Simulation summary

* lithium strontium manganese nitride Li₃SrMnN₃ (R3̄), 600 K: r²SCAN cubic force at classical thermal amplitudes (% of harmonic) 25, percentage contribution of four-phonon processes to the scattering of heat-carrying phonons 9, percentage contribution of tunneling to thermal conductivity 19
* MoWTe₃Se (P6̄m2), 600 K: r2SCAN+rVV10 cubic force at classical thermal amplitudes (% of harmonic) 19, percentage contribution of four-phonon processes to the scattering of heat-carrying phonons 5, percentage contribution of tunneling to thermal conductivity 1
* CoTi₄P₆O₂₄ (R3̄), 300 K: r2SCAN+U cubic force at classical thermal amplitudes (% of harmonic) 13, percentage contribution of four-phonon processes to the scattering of heat-carrying phonons 16, percentage contribution of tunneling to thermal conductivity 27
* barium bismuth oxide Ba₂Bi₂O₇ (Imma), 600 K: r²SCAN cubic force at classical thermal amplitudes (% of harmonic) 24, percentage contribution of four-phonon processes to the scattering of heat-carrying phonons 17, percentage contribution of tunneling to thermal conductivity 33
* barium strontium cobalt oxide BaSr₂CoO₅ (I4/mcm), 300 K: r2SCAN+U cubic force at classical thermal amplitudes (% of harmonic) 19, percentage contribution of four-phonon processes to the scattering of heat-carrying phonons 13, percentage contribution of tunneling to thermal conductivity 23
* strontium zinc phosphide SrZn₂P₂ (P3̄m1), 300 K: r²SCAN cubic force at classical thermal amplitudes (% of harmonic) 21, percentage contribution of four-phonon processes to the scattering of heat-carrying phonons 11, percentage contribution of tunneling to thermal conductivity 1
* h-MnLiBO₃, 300 K: r2SCAN+U cubic force at classical thermal amplitudes (% of harmonic) 15, percentage contribution of four-phonon processes to the scattering of heat-carrying phonons 13, percentage contribution of tunneling to thermal conductivity 4
* magnesium tin oxide MgSn₂O₃ (Pnma), 600 K: r²SCAN cubic force at classical thermal amplitudes (% of harmonic) 25, percentage contribution of four-phonon processes to the scattering of heat-carrying phonons 19, percentage contribution of tunneling to thermal conductivity 25
* AgCoCr4Se8 (F-43m), at 600 K: r²SCAN cubic force at classical thermal amplitudes (% of harmonic) 27, percentage contribution of four-phonon processes to the scattering of heat-carrying phonons 12, percentage contribution of tunneling to thermal conductivity 7
* spinel CdLu₂Se₄, 600 K: r2SCAN+rVV10 cubic force at classical thermal amplitudes (% of harmonic) 29, percentage contribution of four-phonon processes to the scattering of heat-carrying phonons 22, percentage contribution of tunneling to thermal conductivity 11
* ZrP2Se6 (R3), at 300 K: r2SCAN+rVV10 cubic force at classical thermal amplitudes (% of harmonic) 17, percentage contribution of four-phonon processes to the scattering of heat-carrying phonons 7, percentage contribution of tunneling to thermal conductivity 3
* Rh, 300 K: r²SCAN cubic force at classical thermal amplitudes (% of harmonic) 15, percentage contribution of four-phonon processes to the scattering of heat-carrying phonons 31, percentage contribution of tunneling to thermal conductivity 0.00
* strontium manganese titanium oxide Sr₄MnTiO₈ (Cmmm), 300 K: r2SCAN+U cubic force at classical thermal amplitudes (% of harmonic) 13, percentage contribution of four-phonon processes to the scattering of heat-carrying phonons 7, percentage contribution of tunneling to thermal conductivity 6
* VCu₃Te₃Se (R3m), 300 K: r²SCAN cubic force at classical thermal amplitudes (% of harmonic) 20, percentage contribution of four-phonon processes to the scattering of heat-carrying phonons 10, percentage contribution of tunneling to thermal conductivity 1
* cadmium beryllium telluride CdBeTe₂ (I4̄2d), 600 K: r2SCAN+rVV10 cubic force at classical thermal amplitudes (% of harmonic) 29, percentage contribution of four-phonon processes to the scattering of heat-carrying phonons 22, percentage contribution of tunneling to thermal conductivity 4
* Cd₂OsC₆N₆ (P3̄1m), 300 K: r²SCAN cubic force at classical thermal amplitudes (% of harmonic) 15
* FeSnP₂O₈ (P2₁/m), 300 K: r2SCAN+U cubic force at classical thermal amplitudes (% of harmonic) 13, percentage contribution of four-phonon processes to the scattering of heat-carrying phonons 8, percentage contribution of tunneling to thermal conductivity 4
* manganese iron gallium oxide Mn₂FeGaO₆ (P1), 300 K: r2SCAN+U cubic force at classical thermal amplitudes (% of harmonic) 16, percentage contribution of four-phonon processes to the scattering of heat-carrying phonons 6, percentage contribution of tunneling to thermal conductivity 6